Computed values

Calculations on LuAl [#221] with LDA yield a conventional cell volume of 40.25 Å³, a number of atoms in the cell of 2 and a volume per atom of 20.13 Å³.